Calculated properties

Within DSH, Al3As2P [P3m1] (-1% uniaxial strain along [1-100]) is found to have a calculated band-gap energy of 2.10 eV.

Within HSE06, As2InLi3O8 [C2/m] is found to have a calculated band-gap energy of 4.47 eV.